r2SCAN+D3(BJ) run on ordered W₀.₇₅Mo₀.₂₅S₂ (space group P6̄m2) finished: cell volume V = 215.4 Å³, number of atoms in the cell = 12
optB88-vdW run on half-Heusler LuAuSn finished: cell volume = 295.1 Å³, number of formula units Z = 4, volume per atom = 24.59 Å³
GGA-PBEsol run on ZrFeSb (space group P6₃mc) finished: volume of the conventional unit cell = 106.6 Å³, number of formula units Z = 2, volume per atom = 17.77 Å³
GGA-PBEsol run on gamma-CuI (space group F-43m) finished: conventional cell volume = 209.9 Å³, number of formula units Z = 4, volume per atom = 26.23 Å³
r²SCAN run on Ba₂CrS₄ (space group Pnma) finished: unit-cell volume (Z = 4) = 747.6 Å³, volume per atom = 26.70 Å³
GGA-PBEsol run on BAl₂As₂Sb (space group Imm2) finished: unit cell volume = 254.8 Å³, number of formula units Z = 2
GGA-PBEsol run on CaMgYZn (space group P4mm) finished: unit-cell volume = 102.1 Å³, number of atoms in the cell = 4
PET-OMat-S (machine-learned potential) run on Sc₂FeIn (space group P4/mmm) finished: cell volume V (4 atoms) = 75.05 Å³